{"formula": "monoclinic HgSSeZn", "sg": "Cc, #9", "case": "uniaxial [010] strain of +2.4%, laterally clamped", "xc": "HSE06", "remark": "without LO-TO splitting", "maximum zone-center phonon frequency (no LO-TO splitting) [cm^-1]": 288}